First-principles data

| Compound | Space group | Theory | Result |
|---|---|---|---|
| Bi$_{2}$Mg$_{8}$O$_{11}$ | P$\bar{1}$ | r2SCAN+U | unit cell volume 469.1 Å³; number of formula units Z 2 |
| Sr$_{2}$SbAs$_{3}$O$_{12}$ | P6$_{3}$/mcm | DFT-HSE06 | volume of the conventional unit cell 930.2 Å³; number of formula units Z 4 |
| Ti2OsSi | F-43m | DFT-PBE | conventional cell volume 232.0 Å³; number of formula units Z 4 |
| Zr2PCl2 | R-3m | optB86b-vdW | unit-cell volume (hexagonal axes) 319.6 Å³; number of atoms in the cell 15 |